Calculated properties

We ran r²SCAN on Bi4Ca4O8IBr2Cl (P1) and found that its volume is 20.2 Å³ per atom. When RhMoNb14 (P4/mmm) is calculated with r²SCAN, the Nb 4d projected DOS at the Fermi level (states/eV per Nb atom) is 0.86, the Mo 4d projected DOS at the Fermi level (states/eV per Mo atom) is 0.73 and the Rh 4d projected DOS at the Fermi level (states/eV per Rh atom) is 0.38. When NbInMg2O6 (R3) is calculated with r²SCAN, the maximum longitudinal piezoelectric modulus e is 0.91 C m⁻², the maximum longitudinal piezoelectric strain coefficient is 6.4 pC/N, the largest shear piezoelectric strain coefficient is 13.0 pC/N, the abs(d_h) is 0.5 pC/N, the effective g_33 along the optimum direction is 41.9 mV m/N and the maximum piezoelectric coupling k² for the thickness mode is 2.0 %. We ran r²SCAN on AlWSi (P3_212) and found that its principal EFG component V_zz at the Si site is -1.95 ×10²¹ V/m² and its (V_xx − V_yy)/V_zz at the Si site is 0.02.